r2SCAN gives monoclinic CrCoRu [P21/m] a 46 component of the elastic stiffness tensor in Voigt notation of 1.4 GPa.